DFT results

compound & symmetry & method & result \\
\hline
Sr & Fm-3m & PET-OMat-S (machine-learned potential) & cell volume 219.5 Å³; number of atoms in the cell 4 \\
Co2CuSnGe & Pmma & r2SCAN & cell volume 139.0 Å³; number of formula units Z 2; volume per atom 13.90 Å³ \\
Ca3NbN3 & Cmcm & r2SCAN & cell volume 477.8 Å³; number of atoms in the cell 28 \\
C14H20AgF12N2O2 & P2/c & LDA+U & cell volume 872.9 Å³; number of formula units Z 2; volume per atom 8.558 Å³ \\